Calculated properties

Ti4NbN4 (titanium niobium nitride) (I4/m) was studied in r²SCAN, where its density of states at the Fermi energy equals 0.43 per eV per atom. Pd8GaSi2 (C2/m) was studied in r²SCAN, where its density of states at the Fermi energy equals 0.37 per eV per atom. the Hf-Ir compound Hf2Ir (Fd-3m) was studied in r²SCAN, where its density of states at the Fermi energy equals 0.87 per eV per atom. the La-Pd-Ag compound LaPdAg (Pmma) was studied in r²SCAN, where its density of states at the Fermi energy equals 0.60 per eV per atom. MgPt7Si2 (I4/mmm) was studied in r²SCAN, where its density of states at the Fermi energy equals 0.44 per eV per atom. Sr2Rh5Cu12 (R-3m) was studied in r²SCAN, where its density of states at the Fermi energy equals 0.48 per eV per atom. the La-Mg-Al compound La5Mg2Al (I4/mmm) was studied in r²SCAN, where its density of states at the Fermi energy equals 1.12 per eV per atom. Within r²SCAN, the Sr-Ga compound SrGa5 (I4/mmm) is found to have a density of states at the Fermi energy of 0.27 per eV per atom. Within r²SCAN, Ce3RhPt2InPb2 (Amm2) is found to have a density of states at the Fermi energy of 1.08 per eV per atom. Within r²SCAN, Sc2Ni2Zn3 (C2/m) is found to have a density of states at the Fermi energy of 0.55 per eV per atom. Within r²SCAN, the Zr-Mn-Ni compound ZrMnNi4 (F-43m) is found to have a density of states at the Fermi energy of 0.62 per eV per atom. the Ni-Ru-Zn compound Ni5RuZn6 (Cmmm) was studied in r²SCAN, where its density of states at the Fermi energy equals 0.32 per eV per atom. Within r²SCAN, ordered Ta0.8125Nb0.1875 (Amm2) is found to have a density of states at the Fermi energy of 1.28 per eV per atom. Within r²SCAN, the Sr-Cr-In compound SrCrIn5 (P4/mmm) is found to have a density of states at the Fermi energy of 0.38 per eV per atom. Ag5Au7 (C2/m) was studied in r²SCAN, where its density of states at the Fermi energy equals 0.24 per eV per atom. the Zr-Fe-Zn compound Zr4FeZn3 (P4/mmm) was studied in r²SCAN, where its density of states at the Fermi energy equals 0.49 per eV per atom. Within r²SCAN, Zr3AgO (zirconium silver oxide) (Cmcm) is found to have a density of states at the Fermi energy of 0.57 per eV per atom. TiPt2Zn2 (Cmmm) was studied in r²SCAN, where its density of states at the Fermi energy equals 0.39 per eV per atom. Within r²SCAN, Hf2B3 (hafnium boride) (Cmcm) is found to have a density of states at the Fermi energy of 0.23 per eV per atom. Within r²SCAN, the Zr-Ta-Au compound Zr2TaAu (Pmmm) is found to have a density of states at the Fermi energy of 0.82 per eV per atom. Within r²SCAN, Nb3Mn8Ru (P3m1) is found to have a density of states at the Fermi energy of 0.58 per eV per atom. Within r²SCAN, Y4Au5Zn3 (Pm) is found to have a density of states at the Fermi energy of 0.57 per eV per atom. Within r2SCAN+rVV10, the Sr-In-Bi compound Sr5In4Bi5 (P4nc) is found to have a density of states at the Fermi energy of 0.63 per eV per atom. Within r²SCAN, the Ni-Au compound NiAu3 (P4/mmm) is found to have a density of states at the Fermi energy of 0.20 per eV per atom. FeSnRuO6 (iron tin ruthenium oxide) (P4_2nm) was studied in r2SCAN+U, where its density of states at the Fermi energy equals 0.026 per eV per atom. Within r2SCAN+U+rVV10, Rb3NaMn2Br9 (P-3m1) is found to have a density of states at the Fermi energy of 0.13 per eV per atom. Within r²SCAN, the Ba-Au-Al compound BaAu6Al (R-3m) is found to have a density of states at the Fermi energy of 0.22 per eV per atom. the Ca-Ag-Zn compound Ca3AgZn (P2_1/m) was studied in r²SCAN, where its density of states at the Fermi energy equals 0.65 per eV per atom. Within r²SCAN, YPd2Zn2 (P21/m) is found to have a density of states at the Fermi energy of 0.47 per eV per atom. Within r²SCAN, the Mg-In-Sn compound MgIn12Sn3 (P4/mmm) is found to have a density of states at the Fermi energy of 0.44 per eV per atom. Within r²SCAN, Lu2Ni12As7 (P-6) is found to have a density of states at the Fermi energy of 0.52 per eV per atom. Within r2SCAN+rVV10, Ag2MnInSe4 (I-4) is found to have a density of states at the Fermi energy of 0.40 per eV per atom.